With r2SCAN, we obtain for MgVIr2 [P4/mmm] a μ_0M_s of 0.13 T and a P(E_F) of 21 %.
With r2SCAN, we obtain for Ca2ScGaS5 [Cmc21] a highest longitudinal-optic (LO) polar mode frequency of 423 cm⁻¹.
Calculations on Mg3Al2Se6 [R-3m] with r2SCAN+rVV10 yield an interlayer slip barrier per unit area of 1.29 meV/Å² and an interlayer sliding barrier (at the harder gap if there are two) of 1.29 meV/Å².
With r2SCAN, we obtain for Hf5MnRh4 [P4/mmm] a real permittivity ε′ at 633 nm of -0.62 and an imaginary permittivity ε″ at 633 nm of 15.
With PBEsol, we obtain for ordered In0.5Ga0.5P0.25Sb0.75 [P3m1] (keeping the In2Ga2AsSb3 lattice) a bulk modulus B_0 of 43 GPa.
With r2SCAN, we obtain for RhSi3P3 [P21] (remark: signs depend on the cell's orientation) a piezoelectric constant e14 of -0.03 C/m², a piezoelectric constant e16 of 0.00 C/m², a piezoelectric constant e21 of 0.09 C/m², a piezoelectric constant e22 of -0.01 C/m², a piezoelectric constant e23 of -0.01 C/m² and a piezoelectric constant e25 of 0.03 C/m².
Calculations on TmMn6GaGe5 [Cmm2] with r2SCAN (remark: 4f moments left out) yield a total magnetic moment per atom of 0.0 μB per atom.
With r2SCAN+U and HSE06, we obtain for MgFeCr4O8 [Cm] a highest longitudinal-optic (LO) polar mode frequency of 726 cm⁻¹.
With r2SCAN, we obtain for Ni5Sb [Cmmm] a spectral width of the indefinite-permittivity range of 0.00 eV and a mean imaginary part of the interband dielectric function from 800 to 2500 nm of 49.
Calculations on LaCu2O4 [C2/c] with r2SCAN+U yield an E_f of -1.9 eV/atom.
With r2SCAN, we obtain for Ca2HfPt7P3 [I-4m2] a R at λ = 450 nm of 47 %, a R at λ = 550 nm of 49 %, a R at λ = 633 nm of 52 % and a R at λ = 650 nm of 53 %.
With r2SCAN+rVV10, we obtain for Ba2CeS4 [Pbam] a distance to the convex hull of 6 meV atom⁻¹, an atomisation energy per atom of 5.32 eV/atom and a density of 4.35 g/cm^3.
Calculations on La3Mg2Al [P-3m1] with r2SCAN yield a spectral width of the indefinite-permittivity range of 0.00 eV and a mean imaginary part of the interband dielectric function from 800 to 2500 nm of 29.
Calculations on Rb6O2Se [P31m] with r2SCAN+rVV10 yield a CBM effective mass of 0.36 m₀.
Calculations on Ba3InGa3 [C2/m] with r2SCAN yield a N_5d(E_F) of Ba in states/(eV·Ba atom) of 0.57, a N_5s(E_F) of In in states/(eV·In atom) of 0.020, a N_5p(E_F) of In in states/(eV·In atom) of 0.20, a N_4s(E_F) of Ga in states/(eV·Ga atom) of 0.024 and a N_4p(E_F) of Ga in states/(eV·Ga atom) of 0.59.
With r2SCAN with HSE06 band edges, we obtain for a C interstitial in anatase titanium(IV) oxide (under the most favorable growth conditions for the defect) (remark: further charges may be stable) an E_form at the VBM (q = 0) of 5.60 eV.